Computed values

We ran DFT (PBE) on TaNi8 (space group I4/mmm, tetragonal) and found that its total magnetic moment is 1.23 μB per formula unit.
We ran PBE+U on Sr3NiIrO6 (space group R-3c, rhombohedral) and found that its net moment is 2.52 μB/formula unit.